Computed values

BaNbF7 (P21/m), (10-1) surface, ending in F over 2 F by DFT (r2SCAN) -> outer atoms move out from slab middle (F) -0.12 Å